Simulation summary

According to r²SCAN, the (301) surface of monoclinic lithium scandium zirconium nitride (Li2Sc3Zr5N9) (Pm) has a surface energy σ of 1.28 J/m². According to r2SCAN+U, the (001) surface of monoclinic strontium nickel scandium oxide (Sr3NiScO6) (C2/c) (terminated by half a plane of Ni over O) has a surface energy σ of 1.42 J/m². According to r2SCAN+rVV10, tetragonal BeGeSb2 (001) (I-42d) (terminated by half a plane of Sb over BeGe) has a surface energy σ of 0.97 J/m². According to r²SCAN, cubic Ti3SbH (100) (Pm-3m) has a surface energy σ of 1.43 J/m². According to r²SCAN, the (01-1) surface of triclinic cesium orthotitanate (Cs4TiO4) (P-1) has a surface energy σ of 0.25 J/m². At the r2SCAN+rVV10 level, the (11-24) surface of hexagonal strontium gold phosphide (SrAuP) (P63/mmc) shows a surface energy σ of 0.92 J/m². According to r2SCAN+rVV10, triclinic C28H22CuN8O6 (010) (P-1) (terminated by H over O (out of CHO), H, half a plane of H, H, 2 N, C, CH (out of CHO) and O) has a surface energy σ of 0.21 J/m². At the r²SCAN level, the (210) surface of tetragonal hafnium telluride (Hf5Te4) (I4/m) shows a surface energy σ of 0.69 J/m². According to r²SCAN, the (001) surface of orthorhombic lanthanum palladium arsenide (LaPdAs2) (Cmcm) (terminated by LaPdAs2 over LaPdAs2) has a surface energy σ of 0.58 J/m². According to r²SCAN, the (110) surface of Cs3Al3OSe5 (P-1) has a surface energy σ of 0.12 J/m². At the r²SCAN level, the (11-20) surface of rhombohedral Cu4Hg2Zn intermetallic (R-3) (remark: perhaps lowered by a distortion) shows a surface energy σ of 0.96 J/m². At the r2SCAN+rVV10 level, half-Heusler ZrNiGe (211) (F-43m) (nonmagnetic calculation) (remark: may be polar) shows a surface energy σ of 2.59 J/m². At the r²SCAN level, the (110) surface of orthorhombic CaCu2Ga intermetallic (Pna21) shows a surface energy σ of 0.96 J/m². According to r2SCAN+rVV10, the (10-11) surface of trigonal In2Sn intermetallic (P-3m1) has a surface energy σ of 0.52 J/m². According to r2SCAN+rVV10, the (331) surface of Sc2Ge2O7 (Fd-3m) (remark: may be polar) has a surface energy σ of 1.84 J/m². According to r²SCAN, the (100) surface of cubic cesium gallium oxide (CsGaO2) (Fd-3m) (remark: perhaps lowered by a distortion) has a surface energy σ of 0.78 J/m². At the HSE03 level, the (110) surface of Pd2AuAg2In2 (C2/m) (11.3 Å film) (remark: doubtful: it includes the strain energy of another functional's geometry) shows a surface energy σ of 0.99 J/m². At the r²SCAN level, zinc-blende beryllium polonide (110) shows a surface energy σ of 0.35 J/m². According to r²SCAN, the (01-15) surface of Ba3Ti14N21 (R3) has a surface energy σ of 1.31 J/m². At the r²SCAN level, the (221) surface of monoclinic lutetium molybdenum oxide (Lu2MoO6) (C2/c) shows a surface energy σ of 0.95 J/m². At the HSE06 level, rhombohedral HgAsP (11-20) (R3m) (7.0 Å thick layer) (remark: doubtful: it includes the strain energy of another functional's geometry) shows a surface energy σ of 0.34 J/m². At the PBEsol level, the (100) surface of monoclinic palladium gold tin antimonide (PdAuSn6Sb2) (C2) (5.8 Å thick layer) (remark: doubtful: the cells may differ in a second way, such as a distortion that only some of them made, so their differences needn't come from the stated change) shows a surface energy σ of 0.42 J/m². At the r2SCAN+SOC level, the (110) surface of orthorhombic ScHf3Pt2 intermetallic (Pmc21) (7.9 Å thick layer) (remark: doubtful: it includes the strain energy of another functional's geometry) shows a surface energy σ of 2.14 J/m². According to r²SCAN, triclinic Ge3Si13 (001) (P1) (remark: may be polar) has a surface energy σ of 1.53 J/m². According to r2SCAN+rVV10, rhombohedral K2Ca2(CO3)3 (12-32) (R3) has a surface energy σ of 0.68 J/m². At the r²SCAN level, the (12-1) surface of triclinic lanthanum bismuth oxide (LaBi15O24) (P1) shows a surface energy σ of 0.25 J/m². According to r²SCAN, the (101) surface of tetragonal Sc4Rh3Ir intermetallic (P4/mmm) has a surface energy σ of 2.03 J/m². At the r²SCAN level, the (10-12) surface of hexagonal yttrium cobalt silicide (YCoSi2) (P63/mmc) (nonmagnetic calculation) shows a surface energy σ of 1.64 J/m². According to r²SCAN, cubic IrSbTe (201) (P213) has a surface energy σ of 1.30 J/m². According to r²SCAN, the (210) surface of cubic yttrium iridium silicide (YIrSi) (P213) has a surface energy σ of 1.71 J/m². According to r²SCAN, the (01-12) surface of Ag8Ga7RhO16 (R-3m) has a surface energy σ of 0.88 J/m². According to r2SCAN+rVV10, the (102) surface of HgZn3Te4 (I-42m) has a surface energy σ of 0.39 J/m².